Crystal  Symmetry  Functional  Result
Y$_{2}$N  R-3m  DFT (PBEsol)  unit cell volume (hexagonal axes) 367.4 Å³; number of atoms in the cell 18
In$_{4}$Ga$_{3}$As$_{7}$  R3m  MACE-MPA-0 (machine-learned potential)  cell volume V (hexagonal axes, Z = 3) 1143 Å³; volume per atom 27.20 Å³
Sc$_{2}$WO$_{6}$  Pbcn  r2SCAN meta-GGA  unit cell volume 415.1 Å³; number of atoms in the cell 36
MgBeMn$_{2}$Ga$_{4}$Mo$_{3}$O$_{16}$  P3m1  HSE06 hybrid DFT  volume of the unit cell (Z = 1) 285.7 Å³